DFT results

With MACE-MPA-0 (machine-learned potential), we obtain for CuIrAl10 (space group Pmmm) (+6.75% shear strain between [010] and [001]) a strain energy of 5.746 meV/atom and a tangential stress of 1.760 GPa.